First-principles data

Q: What does SCAN+rVV10 give for ZnMoN2 (P-3m1) (remark: doubtful: it includes the strain energy of another functional's geometry)?
A: The energy relative to the ordered P63/mmc structure is 323.3 meV per atom.